Calculated properties

With r2SCAN, we obtain for Hf<sub>4</sub>PdTi (P4/mmm) an E<sub>hull</sub> of 63 meV per atom, a cohesive energy per atom of 5.90 eV atom⁻¹, a total DOS at the Fermi energy of 1.06 per eV per atom, a bare electronic specific heat coefficient γ of 15.00 mJ/(mol K²), a density of 11.93 g cm⁻³ and an E<sub>form</sub> (SOC) of -0.202 eV atom⁻¹.
Calculations on CaS<sub>4</sub>Ti<sub>2</sub> (C2/m) with r2SCAN yield an E<sub>hull</sub> of 56 meV per atom, a cohesive energy per atom of 5.14 eV atom⁻¹, a total DOS at the Fermi energy of 0.23 per eV per atom, a bare electronic specific heat coefficient γ of 3.78 mJ/(mol K²) and a density of 3.06 g cm⁻³.
With r²SCAN+rVV10, we obtain for Cl<sub>12</sub>Mg<sub>3</sub>Tl<sub>5</sub> (P-62m) an E<sub>hull</sub> of 54 meV per atom, a cohesive energy per atom of 3.27 eV atom⁻¹, a total DOS at the Fermi energy of 0.25 per eV per atom, a bare electronic specific heat coefficient γ of 12.0 mJ/(mol K²), a density of 4.88 g cm⁻³ and an E<sub>form</sub> (SOC) of -1.577 eV atom⁻¹.
With r2SCAN, we obtain for LaRh4As3 (P4/mmm) an E<sub>hull</sub> of 49 meV per atom, a cohesive energy per atom of 5.10 eV atom⁻¹, a total DOS at the Fermi energy of 0.46 per eV per atom, a bare electronic specific heat coefficient γ of 8.72 mJ/(mol K²) and a density of 9.02 g cm⁻³.
Calculations on Al<sub>2</sub>Hf<sub>2</sub>Ir<sub>2</sub>MgMn (P-4m2) with r2SCAN yield an E<sub>hull</sub> of 60 meV per atom, a cohesive energy per atom of 5.59 eV atom⁻¹, a total DOS at the Fermi energy of 0.17 per eV per atom, a bare electronic specific heat coefficient γ of 3.20 mJ/(mol K²), a density of 11.29 g cm⁻³ and an E<sub>form</sub> (SOC) of -0.708 eV atom⁻¹.
Calculations on Pd<sub>5</sub>Zn (P-62m) with r2SCAN yield an E<sub>hull</sub> of 31 meV per atom, a cohesive energy per atom of 3.88 eV atom⁻¹, a total DOS at the Fermi energy of 1.15 per eV per atom, a bare electronic specific heat coefficient γ of 16.26 mJ/(mol K²) and a density of 11.25 g cm⁻³.
Calculations on BiRhGeO6 (P-31c) with r2SCAN yield an E<sub>hull</sub> of 73 meV per atom, a cohesive energy per atom of 4.43 eV atom⁻¹, a total DOS at the Fermi energy of 0.16 per eV per atom, a bare electronic specific heat coefficient γ of 3.51 mJ/(mol K²), a density of 7.31 g cm⁻³ and an E<sub>form</sub> (SOC) of -1.186 eV atom⁻¹.
With r2SCAN, we obtain for RhSr<sub>2</sub>Zn<sub>5</sub> (I4mm) an E<sub>hull</sub> of 99 meV per atom, a cohesive energy per atom of 2.28 eV atom⁻¹, a total DOS at the Fermi energy of 0.57 per eV per atom, a bare electronic specific heat coefficient γ of 10.80 mJ/(mol K²) and a density of 5.39 g cm⁻³.
With r2SCAN, we obtain for In<sub>6</sub>Ni<sub>6</sub>Sr (Immm) an E<sub>hull</sub> of 96 meV per atom, a cohesive energy per atom of 3.58 eV atom⁻¹, a total DOS at the Fermi energy of 0.58 per eV per atom, a bare electronic specific heat coefficient γ of 17.7 mJ/(mol K²) and a density of 8.58 g cm⁻³.
With r²SCAN+rVV10, we obtain for AcPdSb (P6<sub>3</sub>/mmc) an E<sub>hull</sub> of 0.0 meV per atom, a cohesive energy per atom of 4.94 eV atom⁻¹, a total DOS at the Fermi energy of 0.13 per eV per atom, a bare electronic specific heat coefficient γ of 0.90 mJ/(mol K²), a density of 9.30 g cm⁻³ and an E<sub>form</sub> (SOC) of -1.248 eV atom⁻¹.
Calculations on FeNiY (Imma) with r2SCAN yield an E<sub>hull</sub> of 99 meV per atom, a cohesive energy per atom of 4.63 eV atom⁻¹, a total DOS at the Fermi energy of 0.73 per eV per atom, a bare electronic specific heat coefficient γ of 5.16 mJ/(mol K²) and a density of 7.00 g cm⁻³.
With r²SCAN+rVV10, we obtain for BiInMg (F-43m) an E<sub>hull</sub> of 96 meV per atom, a cohesive energy per atom of 2.42 eV atom⁻¹, a total DOS at the Fermi energy of 0.017 per eV per atom, a bare electronic specific heat coefficient γ of 0.12 mJ/(mol K²), a density of 6.68 g cm⁻³ and an E<sub>form</sub> (SOC) of -0.071 eV atom⁻¹.
With r²SCAN+rVV10, we obtain for Ag2SnSbTe4 (P2/m) an E<sub>hull</sub> of 3 meV per atom, a cohesive energy per atom of 2.98 eV atom⁻¹, a total DOS at the Fermi energy of 0.22 per eV per atom, a bare electronic specific heat coefficient γ of 4.16 mJ/(mol K²), a density of 7.30 g cm⁻³ and an E<sub>form</sub> (SOC) of -0.148 eV atom⁻¹.
With r2SCAN, we obtain for Ni<sub>2</sub>SiZr (Cmcm) an E<sub>hull</sub> of 67 meV per atom, a cohesive energy per atom of 5.65 eV atom⁻¹, a total DOS at the Fermi energy of 0.61 per eV per atom, a bare electronic specific heat coefficient γ of 5.80 mJ/(mol K²) and a density of 7.20 g cm⁻³.
Calculations on I<sub>6</sub>SnTe (C2/m) with r²SCAN+rVV10 yield an E<sub>hull</sub> of 45 meV per atom, a cohesive energy per atom of 2.09 eV atom⁻¹, a total DOS at the Fermi energy of 0.04 per eV per atom, a bare electronic specific heat coefficient γ of 0.80 mJ/(mol K²), a density of 5.21 g cm⁻³ and an E<sub>form</sub> (SOC) of -0.245 eV atom⁻¹.
Calculations on Ag<sub>2</sub>PaSe<sub>6</sub>Tl<sub>3</sub> (C2/m) with r²SCAN+rVV10 yield an E<sub>hull</sub> of 32 meV per atom, a cohesive energy per atom of 3.67 eV atom⁻¹, a total DOS at the Fermi energy of 0.46 per eV per atom, a bare electronic specific heat coefficient γ of 13.0 mJ/(mol K²), a density of 8.01 g cm⁻³ and an E<sub>form</sub> (SOC) of -0.607 eV atom⁻¹.